Computed values

Mg2HgSe3 [C2/m] by r2SCAN => mean bond length between the Hg site and its 6 nearest neighbours 2.840 Å